1. Hf4CoNiP2 in Pm: DFT-r2SCAN log moment slope with log volume 9.75, hydrostatic bulk modulus 169 GPa
2. Nb2Ni3Ga in P63/mmc: DFT-r2SCAN log moment slope with log volume 2.77, hydrostatic bulk modulus 200 GPa
3. ScZrAuZn in Pmm2: DFT-r2SCAN log moment slope with log volume 2.47
4. Mn4Se2S3 in C2/m: DFT-r2SCAN log moment slope with log volume 0.23, hydrostatic bulk modulus 59.4 GPa
5. CrPd8 in I4/mmm: DFT-r2SCAN log moment slope with log volume 0.81, hydrostatic bulk modulus 178 GPa
6. Sc4CoNi2Pt in R-3m: DFT-r2SCAN log moment slope with log volume 2.03, hydrostatic bulk modulus 117 GPa
7. MnIn2Se2S2 in R3m: r2SCAN+rVV10 log moment slope with log volume 0.15, hydrostatic bulk modulus 49.3 GPa
8. La4BiAs2 in Cmcm: r2SCAN+rVV10 log moment slope with log volume 1.83, hydrostatic bulk modulus 57.2 GPa
9. TiMnCo2Pt2Al2 in P-4m2: DFT-r2SCAN log moment slope with log volume 0.63, hydrostatic bulk modulus 181 GPa
10. NbCrGaC in P-6m2: DFT-r2SCAN log moment slope with log volume 1.35, hydrostatic bulk modulus 169 GPa
11. Nb2CoAl3 in P63/mmc: DFT-r2SCAN log moment slope with log volume 3.41, hydrostatic bulk modulus 163 GPa
12. Sc5Sb3 in Pnma: DFT-r2SCAN log moment slope with log volume 2.72, hydrostatic bulk modulus 77.5 GPa
13. G-phase Nb6Fe16Si7: DFT-r2SCAN log moment slope with log volume 1.50, hydrostatic bulk modulus 177 GPa
14. V3Te4 in P63/m: r2SCAN+rVV10 log moment slope with log volume 0.46, hydrostatic bulk modulus 38.0 GPa
15. Ca8InGa2 in C2/m: DFT-r2SCAN log moment slope with log volume 1.61, hydrostatic bulk modulus 26.8 GPa
16. La5Ir2Sb in I4/mcm: DFT-r2SCAN log moment slope with log volume 3.71, hydrostatic bulk modulus 54.1 GPa
17. Y6NiBi2 in P-62m: r2SCAN+rVV10 log moment slope with log volume 0.26, hydrostatic bulk modulus 62.3 GPa
18. Mn4Co5Zn in P4/mmm: DFT-r2SCAN log moment slope with log volume 0.51, hydrostatic bulk modulus 186 GPa
19. CuV2Se2S2 in F-43m: DFT-r2SCAN log moment slope with log volume 1.10, hydrostatic bulk modulus 91.3 GPa
20. lanthanum monoxide in I-43m: r2SCAN+rVV10 log moment slope with log volume 0.03, hydrostatic bulk modulus 75.8 GPa
21. Ti3Co2Ni in P4/mmm: DFT-r2SCAN log moment slope with log volume 1.95, hydrostatic bulk modulus 165 GPa
22. HoFeGe2 in P21/m: DFT-r2SCAN (remark: 4f moments left out) log moment slope with log volume 1.92, hydrostatic bulk modulus 94.1 GPa
23. ZrTi2Co9 in R-3m: DFT-r2SCAN log moment slope with log volume 1.32, hydrostatic bulk modulus 176 GPa
24. full-Heusler Co2FeAl: DFT-r2SCAN log moment slope with log volume 0.43, hydrostatic bulk modulus 203 GPa